DFT results

Hf₃TeS₂H₃Br₃ [Cm] was studied in optB88-vdW, where its hole eff. mass (directional harmonic avg.) equals 0.797 m0 and its energy of mixing ΔE_mix (reference states: HfSHBr and HfTeHBr, both in space group R3m) equals 1.381 meV atom⁻¹.
MgHgZnTe3 [Imm2] was studied in DFT (LDA), where its hole eff. mass (directional harmonic avg.) equals 0.191 m0.
Within r²SCAN+D3(BJ), HfTiPt₂S₈ [P2/m] is found to have a hole eff. mass (directional harmonic avg.) of 0.580 m0.
CsNaSeF₆ [P312] was studied in DFT-PBEsol, where its hole eff. mass (directional harmonic avg.) equals 4.885 m0, its Voigt–Reuss–Hill shear modulus equals 7.63 GPa, its polycrystalline Young's modulus (Hill) equals 20.31 GPa, its elastic constant C11 equals 32.78 GPa and its elastic constant C12 equals 18.68 GPa.
Within DFT-PBEsol, ScSbO₄ [P2₁/c] is found to have a hole eff. mass (directional harmonic avg.) of 1.824 m0, a Voigt–Reuss–Hill shear modulus of 95.23 GPa, a polycrystalline Young's modulus (Hill) of 243.7 GPa, a νH of 0.280 and a speed of sound (longitudinal, polycrystalline) of 7.598 km s⁻¹.
Cs₂K₃NaH₄Cl₂ [C2] was studied in r²SCAN+D4 (remark: doubtful), where its hole eff. mass (directional harmonic avg.) equals 2.311 m0.
Pb4S3Te [C2/m] (+0.75% uniaxial strain along [100]) was studied in DFT-r2SCAN (remark: doubtful), where its hole eff. mass (directional harmonic avg.) equals 0.158 m0.
C₁₄H₁₂F₁₂I₂N₂ [P-1] (at 2 GPa) was studied in DFT (LDA) (remark: doubtful), where its hole eff. mass (directional harmonic avg.) equals 2.664 m0.
MgCdZn₃SSe₄ [Cm] was studied in DFT (LDA), where its hole eff. mass (directional harmonic avg.) equals 0.277 m0.
Ba₂CrO₃F [P4/nmm] was studied in r²SCAN+rVV10, where its hole eff. mass (directional harmonic avg.) equals 3.112 m0 and its maximum site-projected spin moment equals 2.445 μ_B.
ilmenite-type ZnTiO3 [R-3] (+2% biaxial strain in the (0001) plane) was studied in DFT-HSE06 (remark: doubtful), where its hole eff. mass (directional harmonic avg.) equals 1.465 m0.
Within DFT-PBEsol, Y2PbTe4 [C2/m] is found to have a hole eff. mass (directional harmonic avg.) of 0.475 m0, a Voigt–Reuss–Hill shear modulus of 16.28 GPa, a polycrystalline Young's modulus (Hill) of 41.91 GPa, a νH of 0.287 and a speed of sound (longitudinal, polycrystalline) of 3.001 km s⁻¹.